Simulation summary

PdWP$_2$ [P6$_3$/mmc] by PET-OMat-S (machine-learned potential) => volume of the conventional unit cell (8 atoms) 123.1 Å³, volume per atom 15.39 Å³
BaCdAu$_2$Zn [F222] by DFT (PBEsol) => volume of the conventional unit cell 470.7 Å³, number of atoms in the cell 20
Ga4NAs3 [Cmmm] by DFT (PBE) => volume of the conventional unit cell (Z = 2) 278.3 Å³, volume per atom 17.39 Å³
L12 TiNi3 [Pm-3m] by EAM (force field) => volume of the conventional unit cell 48.80 Å³, number of atoms in the cell 4
bcc cobalt by DFT (PBE) => volume of the conventional unit cell (2 atoms) 22.32 Å³
InAl$_3$P$_4$ [I$\bar{4}$2m] by mBEEF => volume of the conventional unit cell 344.9 Å³, number of formula units Z 2, volume per atom 21.56 Å³
Sc2Se2Te [Immm] by PET-OMAD-S (machine-learned potential) => volume of the conventional unit cell 257.5 Å³, number of formula units Z 2
WSnPtS$_6$ [Cm] by rVV10 => volume of the conventional unit cell (18 atoms) 385.0 Å³
Tl$_2$AlBS$_4$ [C2] by DFT (r2SCAN) => volume of the conventional unit cell 387.2 Å³, number of atoms in the cell 16
Ge$_3$N$_4$ (germanium nitride) [I$\bar{4}$3d] by DFT (PBE) => volume of the conventional unit cell (28 atoms) 324.8 Å³
Al$_6$As$_5$Sb [P$\bar{4}$m2] by DFT (r2SCAN) => volume of the conventional unit cell 286.8 Å³, number of formula units Z 1
La$_2$AlTe [Cmcm] by r2SCAN+rVV10 => volume of the conventional unit cell 513.1 Å³, number of atoms in the cell 16, volume per atom 32.07 Å³
Sr2CuFeO3S [P4/nmm] by DFT (r2SCAN) => volume of the conventional unit cell 236.6 Å³, number of formula units Z 2, volume per atom 14.79 Å³
SrRu$_2$As$_2$ [I4/mmm] by r2SCAN+rVV10 => volume of the conventional unit cell (10 atoms) 195.2 Å³
ferroelectric LiNbO3 [R3c] by DFT (PBE) => volume of the conventional unit cell (hexagonal axes, Z = 6) 326.1 Å³
Ba3CaBiTe2Br [Immm] by DFT (PBEsol) => volume of the conventional unit cell 625.7 Å³, number of formula units Z 2